## PRu2Si [P4/mmm]
vdW-DF2 results
bulk modulus K: 180 GPa

## cubic perovskite F3NiTl, +2% biaxial strain in (110), no Poisson relaxation
r2SCAN meta-GGA results
remark: doubtful: the result may have an error that comes from the set-up or the analysis
highest spin moment of any atom: 1.742 μ_B